Simulation summary

We ran r²SCAN on CaCuO2 (P4/mmm) and found that its cell volume (4 atoms) is 46.56 Å³ and its volume per atom is 11.64 Å³.